formula & space group & functional & result \\
\hline
Rb2S2 & P-62m & r²SCAN & volume of the unit cell (12 atoms) 418.7 Å³ \\
rhombohedral MnPdF₆ & R-3, #148 & r²SCAN+U & unit cell volume (hexagonal axes) 316.3 Å³; number of atoms in the cell 24; volume per atom 13.18 Å³ \\
rhombohedral PdAu₆ & R-3m, #166 & GGA-PBEsol & unit cell volume (hexagonal axes) 349.9 Å³; number of atoms in the cell 21 \\
monoclinic YSc₂InN₄ & P2/m, #10 & r²SCAN+D3(BJ) & volume of the conventional unit cell 99.01 Å³; number of formula units Z 1 \\